[r2SCAN+rVV10] amorphous Si78Y22 oxynitride with 78% N (remark: a learned potential made the glass): density = 3.607 g/cm³, Young's modulus = 192.305 GPa, mean coordination of the cations = 4.596, mean bond length = 1.953 Å, formation energy = -1.678 eV/atom